Computed values

HSEsol predicts that the indium manganese zinc fluoride In₂MnZnF₆ (Fm3̄m, no. 225) (uniaxial strain ∥ [110]: -1%) has a theoretical Eg of 3.59 eV.

rev-vdW-DF2 predicts that InSiS₃ (P3̄1m, no. 162) has a theoretical Eg of 1.08 eV.

HSE06 hybrid DFT gives C₂₀H₁₉ClN₂O (P1, no. 1) a theoretical Eg of 4.10 eV.

r2SCAN meta-GGA gives HfCr6Ge6 (Amm2) a theoretical Eg of 0.00 eV.

r²SCAN+U predicts that LiAc3Fe2O9 (P-3m1) has a theoretical Eg of 0.00 eV.

HSE06 hybrid DFT gives CsCeAgS3 (Cmcm) a theoretical Eg of 1.83 eV.

mTASK predicts that CdSnN₂ (cadmium tin nitride) (I4̄2d, no. 122) has a theoretical Eg of 0.29 eV.

DFT (PBEsol) gives the titanium tantalum manganese germanide Ti₂TaMn₃Ge₃ (Amm2, no. 38) a theoretical Eg of 0.00 eV.

optB88-vdW gives MnGe₂SeTe₂ (Immm, no. 71) (remark: not the ground state; doubtful: so small a gap may close between the k-points) a theoretical Eg of 0.04 eV.

r2SCAN meta-GGA gives the magnesium zinc lead arsenide MgZnPb₂As₄ (I4̄, no. 82) (uniaxial strain ∥ [100]: -1.2%) a theoretical Eg of 0.00 eV.

HSE06 hybrid DFT predicts that InGaBAlP₄ (Pm, no. 6) has a theoretical Eg of 1.24 eV.

DD-r²SCANH predicts that Al2STe2 (Imm2) (on the lattice of Ga2STe2) has a theoretical Eg of 3.57 eV.